First-principles data

Mn4PdTe4 in I-42m | r2SCAN+rVV10 | density 6.02 g/cc | energy above the convex hull of competing phases 88 meV atom⁻¹ | atomisation energy per atom 3.60 eV per atom
IrSbS in Pmn21, no. 31 | DD-r2SCANH with spin-orbit coupling | calculated energy band gap 1.1 eV
Sc2NF2 in P-3m1, no. 164 | r2SCAN+rVV10 | volume per atom 12 Å³ per atom
Ta2PtSe6 in C2/m, no. 12 | r2SCAN+D4 | magnetic moment per atom 0.0 Bohr magnetons per atom
SrC2O2N2 in P21/c, no. 14 | r2SCAN+rVV10 | density 3.49 g/cc | energy above the convex hull of competing phases 77 meV atom⁻¹ | atomisation energy per atom 6.00 eV per atom
Ba2BeN2 in I4/mmm | PET-OMat-S (machine-learned potential) | volume per atom 21 Å³ per atom
LaI2 in P21/m, no. 11 | r2SCAN+rVV10 | density 5.26 g/cc | energy above the convex hull of competing phases 39 meV atom⁻¹ | atomisation energy per atom 3.99 eV per atom
Ag4Rh8Te5 in I4/m, no. 87 | r2SCAN | density 10.29 g/cc | atomisation energy per atom 3.97 eV per atom | total DOS at the Fermi energy 0.70 per eV per atom